At the r2SCAN level, Al2 Li1 Sc3 (Fd3̄m, No. 227) shows a unit-cell volume of 1915 Å³ and a number of atoms in the cell of 96.
According to r2SCAN+rVV10, Ca3 Mg1 Sn1 Te5 (R3̄m, No. 166) has a cell volume V (hexagonal axes, 60 atoms) of 1846 Å³.
According to PBEsol, V1 W2 Zr1 (P4/mmm, No. 123) has a cell volume V (4 atoms) of 64.74 Å³.
At the MACE-MPA-0 (machine-learned potential) level, C1 Si13 (Imm2, No. 44) shows a conventional cell volume of 529.3 Å³ and a number of formula units Z of 2.